Calculations on ScHfPTe in R3m with r²SCAN yield an average volume per atom of 21 Å^3/atom. Calculations on La₆CoSn₂S₁₄ in P3 with r²SCAN yield a hole effective mass m_h* in the (001) plane of 5.1 m0 and a hole effective mass along the c axis of 3.8 m0. With GGA-PBEsol, we obtain for NiZnGa in P4₂/mmc an average volume per atom of 15 Å^3/atom. Calculations on Rh₃TlSnS₂ in R3̄m with r²SCAN yield an electron effective mass of 0.94 m0. Calculations on Co₂Pt₂NiAl₅ in Amm2 (ε_[010] = +2.4%, uniaxial) with SCAN+rVV10 yield a magnetic moment per atom of 0.2 Bohr magnetons per atom. With r²SCAN, we obtain for MgCu2-type CeNi₂ a volume-normalized absorption cross section of a small nanosphere in water (400–700 nm) of 9.0 μm²/μm³ and a volume-normalized absorption cross section of a small nanosphere in water (700–1350 nm) of 3.8 μm²/μm³. With r²SCAN, we obtain for wurtz-stannite Li₂CdSiS₄ an average on-site harmonic force constant for lithium of 49 N/m, an average on-site harmonic force constant for cadmium of 91 N/m, an average on-site harmonic force constant for silicon of 308 N/m and an average on-site harmonic force constant for sulfur of 148 N/m. With HSE, we obtain for C17H14Cu2I2NP in P-1 a calculated bandgap of 2.8 eV.